Task: estimate the HSE06, as a correction to r2SCAN+rVV10 result for the (100) facet of B1 PbS (atoms: as cut).
Answer: E_vac − E_VBM (HSE06) 4.25 eV and surface electron affinity (EA) from the HSE06 hybrid functional 3.61 eV
When PbS (Fm-3m) is measured, the surface ionisation energy is 5 eV (photoemission threshold) and the surface electron affinity is 4.6 eV (300 K).